First-principles data

[rev-vdW-DF2] rhombohedral VSeS (R-3m): total spin moment = 0.25 μB per formula unit
[BEEF-vdW] Co3PtN (Pm-3m): total spin moment = 5.24 μB per formula unit
[DFT (r2SCAN)] orthorhombic Y2NiB10 (Pbam): total spin moment = 0.00 μB per formula unit
[DFT (r2SCAN)] orthorhombic Li4SbS4 (Cmcm): total spin moment = 0.00 μB per formula unit
[DFT (r2SCAN)] MnNi3Al2 (P4/mmm) (remark: the magnetic order is undecided): total spin moment = 0.00 μB per formula unit
[PBEsol+U] YMn2GeSi (I4mm) (remark: other calculations of this phase find no net moment): total spin moment = 3.55 μB per formula unit
[WC] cubic TaRhCoZn (F-43m) (remark: other calculations of this phase find no net moment): total spin moment = 0.63 μB per formula unit
[DFT (r2SCAN)] YPaO4 (R-3m): total spin moment = 0.00 μB per formula unit